Calculated properties

At the PET-MAD-S 1.6 (machine-learned potential) level, NbZrCSi in P-3m1, No. 164 shows a min. optical phonon freq. at Γ (imag. as negative) of 99.84 cm-1.
According to rVV10, In₂SSe₂ in C2/m, No. 12 has a min. optical phonon freq. at Γ (imag. as negative) of 21.81 cm-1.
According to PET-OMat-S (machine-learned potential), GaIn₃Ca₂Te₈ in Pm, No. 6 has a min. optical phonon freq. at Γ (imag. as negative) of 22.17 cm-1.
According to r2SCAN+D3(BJ), Mg₂BrI₃ in Pm, No. 6 (uniaxial strain ε = -3% along [010]) has a min. optical phonon freq. at Γ (imag. as negative) of 66.77 cm-1.
At the r2SCAN+D4 level, ZnCa₂Te₃ in P-3m1, No. 164 shows a min. optical phonon freq. at Γ (imag. as negative) of 33.04 cm-1, a mean clamped-ion dielectric constant of 7.813 and a polarization-averaged long-wavelength refractive index of 2.795.
At the PET-OMAD-S (machine-learned potential) level, Sn₂RbCsO₃ in R-3m, No. 166 shows a min. optical phonon freq. at Γ (imag. as negative) of 45.23 cm-1.
According to PET-OMat-S (machine-learned potential), NbAlN2 in I41/amd has a min. optical phonon freq. at Γ (imag. as negative) of 164.5 cm-1.
At the HSE06 level, rock-salt ScSe in Fm-3m (-1% biaxial strain in the (001) plane) shows a min. optical phonon freq. at Γ (imag. as negative) of 241.0 cm-1.